Task: estimate the r²SCAN result for Ag3GeP7 (P21/m, monoclinic).
Answer: hull distance 0.0 meV atom⁻¹, cohesive energy 3.35 eV atom⁻¹ and mass density 4.82 g/cm³

Experimentally, Rb2AgI3 (Pnma) has a density of 4.23 g/cm³ (K2AgI3 type, single crystal, measured density).
Q: What does r²SCAN+rVV10 give for Rb2AgI3 (Pnma)?
A: The hull distance is 0.0 meV atom⁻¹, the cohesive energy is 2.78 eV atom⁻¹, the mass density is 4.47 g/cm³ and the heat of formation with spin-orbit effects included is -1.235 eV atom⁻¹.

Q: What does r²SCAN give for Ba3TiNb4O15 (barium titanium niobium oxide) (Pc, monoclinic)?
A: The hull distance is 15 meV atom⁻¹, the cohesive energy is 6.61 eV atom⁻¹ and the mass density is 5.58 g/cm³.

Q: What does r²SCAN+rVV10 give for C12H8CdCl2N2 (C2/c, monoclinic)?
A: The hull distance is 185 meV atom⁻¹, the cohesive energy is 5.16 eV atom⁻¹ and the mass density is 2.07 g/cm³.

Q: What does r²SCAN+rVV10 give for ordered Cs1.5K0.5CuAs (Pm, monoclinic)?
A: The hull distance is 13 meV atom⁻¹, the cohesive energy is 2.64 eV atom⁻¹ and the mass density is 4.61 g/cm³.

Task: estimate the r²SCAN result for KNa4SbO5 (C2/m, monoclinic).
Answer: hull distance 53 meV atom⁻¹, cohesive energy 3.63 eV atom⁻¹, mass density 3.38 g/cm³ and heat of formation with spin-orbit effects included -1.638 eV atom⁻¹

Task: estimate the r²SCAN result for CeThTiN4 (cerium thorium titanium nitride) (Cmcm, orthorhombic).
Answer: hull distance 34 meV atom⁻¹, cohesive energy 6.53 eV atom⁻¹, mass density 8.35 g/cm³ and heat of formation with spin-orbit effects included -1.713 eV atom⁻¹

Q: What does r²SCAN give for RbPbVO4 (rubidium lead vanadium oxide) (P21/m, monoclinic)?
A: The hull distance is 11 meV atom⁻¹, the cohesive energy is 5.00 eV atom⁻¹, the mass density is 4.94 g/cm³ and the heat of formation with spin-orbit effects included is -2.154 eV atom⁻¹.

In the lab, Y2O3 (Ia-3) shows a cohesive energy of 7.257 eV per atom (heats of formation) and a density of 5.055 g/cm³ (single crystal, 207 K).
Task: estimate the r²SCAN result for Y2O3 (yttrium oxide) (Pbca, orthorhombic).
Answer: hull distance 58 meV atom⁻¹, cohesive energy 7.17 eV atom⁻¹ and mass density 5.24 g/cm³

Task: estimate the r²SCAN+rVV10 result for intermetallic NdPdBi (F-43m, cubic) (remark: 4f levels left out).
Answer: hull distance 0.0 meV atom⁻¹, mass density 9.77 g/cm³ and heat of formation with spin-orbit effects included -1.035 eV atom⁻¹

Task: estimate the r²SCAN+rVV10 result for K2In2SnSe6 (potassium indium tin selenide) (C2/m, monoclinic).
Answer: hull distance 26 meV atom⁻¹, cohesive energy 3.34 eV atom⁻¹, mass density 4.74 g/cm³ and heat of formation with spin-orbit effects included -0.900 eV atom⁻¹

Q: What does r²SCAN+rVV10 give for Cs2SrCdSb2 (cesium strontium cadmium antimonide) (Pmc21, orthorhombic)?
A: The hull distance is 1 meV atom⁻¹, the cohesive energy is 2.50 eV atom⁻¹, the mass density is 5.30 g/cm³ and the heat of formation with spin-orbit effects included is -0.769 eV atom⁻¹.

Q: What does r²SCAN give for Gd5As2O10I (C2/m, monoclinic)?
A: The hull distance is 0.0 meV atom⁻¹, the cohesive energy is 6.07 eV atom⁻¹, the mass density is 7.27 g/cm³ and the heat of formation with spin-orbit effects included is -2.978 eV atom⁻¹.

Q: What does r²SCAN+U+rVV10 give for MnIn6Cl8 (manganese indium chloride) (R-3, rhombohedral)?
A: The hull distance is 28 meV atom⁻¹ and the mass density is 3.96 g/cm³.

Task: estimate the r²SCAN+U result for Pb2CoWO6 (lead cobalt tungsten oxide) (C2/m, monoclinic).
Answer: hull distance 19 meV atom⁻¹ and mass density 9.78 g/cm³

Task: estimate the r²SCAN result for BiHfNbO6 (bismuth hafnium niobium oxide) (P42nm, tetragonal).
Answer: hull distance 93 meV atom⁻¹, cohesive energy 6.28 eV atom⁻¹, mass density 7.89 g/cm³ and heat of formation with spin-orbit effects included -2.650 eV atom⁻¹